Computed values

Al<sub>3</sub>Ca<sub>3</sub>SbSi<sub>2</sub>O<sub>14</sub> (P321, no. 150), mobile electrons by HSE06 + spin-orbit coupling → highest power factor over relaxation time (300 K) 2.9 ×10¹⁰ W/(m K² s), highest power factor over relaxation time (600 K) 7.8 ×10¹⁰ W/(m K² s), highest power factor over relaxation time (900 K) 13 ×10¹⁰ W/(m K² s)